First-principles data

[r²SCAN] AgNi2Te3 [P-3m1]: interband ε2 (0.5 eV) = 26, interband ε2 (0.75 eV) = 30, interband ε2 (1 eV) = 32, interband ε2 (1.25 eV) = 30, interband ε2 (1.5 eV) = 31, interband ε2 (2 eV) = 22
[r²SCAN] D019 GaTi3 [P63/mmc]: interband ε2 (3 eV) = 15, interband ε2 (5 eV) = 7.1
[r²SCAN] Sc3RhAg2 [Cmmm]: interband ε2 (0.5 eV) = 58, interband ε2 (0.75 eV) = 23, interband ε2 (1 eV) = 14, interband ε2 (1.25 eV) = 10, interband ε2 (1.5 eV) = 8.3, interband ε2 (2 eV) = 6.7
[r²SCAN] Ru2CaGeP [I4mm]: interband ε2 (3 eV) = 10, interband ε2 (5 eV) = 8.3
[r²SCAN] CuTi5Sb3 [P63/mcm]: interband ε2 (0.5 eV) = 71, interband ε2 (0.75 eV) = 42, interband ε2 (1 eV) = 34, interband ε2 (1.25 eV) = 25, interband ε2 (1.5 eV) = 23, interband ε2 (2 eV) = 16
[r²SCAN] Ag7Mg2Ba3 [R-3m]: interband ε2 (3 eV) = 4.2, interband ε2 (5 eV) = 4.4
[r²SCAN] Ni4La2As3P [P-4m2]: interband ε2 (0.5 eV) = 52, interband ε2 (0.75 eV) = 45, interband ε2 (1 eV) = 28, interband ε2 (1.25 eV) = 19, interband ε2 (1.5 eV) = 15, interband ε2 (2 eV) = 14
[r²SCAN] double perovskite OsMgSr2O6: interband ε2 (0.5 eV) = 2.2, interband ε2 (0.75 eV) = 0.42, interband ε2 (1 eV) = 0.07, interband ε2 (1.25 eV) = 0.00, interband ε2 (1.5 eV) = 0.00, interband ε2 (2 eV) = 0.09
[r²SCAN] ZnZr7 [P4/mmm]: interband ε2 (0.5 eV) = 107, interband ε2 (0.75 eV) = 67, interband ε2 (1 eV) = 53, interband ε2 (1.25 eV) = 45, interband ε2 (1.5 eV) = 36, interband ε2 (2 eV) = 22
[r²SCAN] Cu3La4O4Se4 [I-42m]: interband ε2 (3 eV) = 0.93, interband ε2 (5 eV) = 3.6
[r²SCAN] InSc4C2As [P-6m2]: interband ε2 (3 eV) = 8.2, interband ε2 (5 eV) = 7.9
[r2SCAN+rVV10] Ag5Te6 [C2/m]: interband ε2 (0.5 eV) = 135, interband ε2 (0.75 eV) = 75, interband ε2 (1 eV) = 35, interband ε2 (1.25 eV) = 17, interband ε2 (1.5 eV) = 9.0, interband ε2 (2 eV) = 3.7
[r²SCAN] Al8YCa3 [R3m]: interband ε2 (3 eV) = 12, interband ε2 (5 eV) = 5.2
[r²SCAN] InIr2Sr2 [C2/c]: interband ε2 (3 eV) = 11, interband ε2 (5 eV) = 4.4
[r²SCAN] Ir3RuLa2Si4 [P-4m2]: interband ε2 (0.5 eV) = 45, interband ε2 (0.75 eV) = 34, interband ε2 (1 eV) = 33, interband ε2 (1.25 eV) = 23, interband ε2 (1.5 eV) = 19, interband ε2 (2 eV) = 16
[r2SCAN+rVV10] NbSe5 [Cmcm]: interband ε2 (3 eV) = 5.9, interband ε2 (5 eV) = 10
[r²SCAN] Mg3Hf5 [Pmm2]: interband ε2 (3 eV) = 13, interband ε2 (5 eV) = 5.9
[r²SCAN] Y2ScNiCu2Al3 [Amm2]: interband ε2 (0.5 eV) = 50, interband ε2 (0.75 eV) = 34, interband ε2 (1 eV) = 28, interband ε2 (1.25 eV) = 21, interband ε2 (1.5 eV) = 20, interband ε2 (2 eV) = 19
[r²SCAN] In7Te [Fm-3m]: interband ε2 (3 eV) = 11, interband ε2 (5 eV) = 2.2
[r2SCAN+rVV10] La3As2Se [Immm]: interband ε2 (0.5 eV) = 0.72, interband ε2 (0.75 eV) = 0.22, interband ε2 (1 eV) = 0.12, interband ε2 (1.25 eV) = 0.09, interband ε2 (1.5 eV) = 0.08, interband ε2 (2 eV) = 4.2
[r²SCAN] Ca3Mg2Ag4 [C2/m]: interband ε2 (0.5 eV) = 95, interband ε2 (0.75 eV) = 41, interband ε2 (1 eV) = 21, interband ε2 (1.25 eV) = 14, interband ε2 (1.5 eV) = 10, interband ε2 (2 eV) = 7.1
[r²SCAN] Al5InSr3Ba2 [P-6m2]: interband ε2 (0.5 eV) = 52, interband ε2 (0.75 eV) = 43, interband ε2 (1 eV) = 36, interband ε2 (1.25 eV) = 23, interband ε2 (1.5 eV) = 15, interband ε2 (2 eV) = 18
[r²SCAN] BeTa [Cmcm]: interband ε2 (3 eV) = 11, interband ε2 (5 eV) = 11
[r²SCAN] GaCo4Mn2Ge [R-3m]: interband ε2 (3 eV) = 29, interband ε2 (5 eV) = 7.6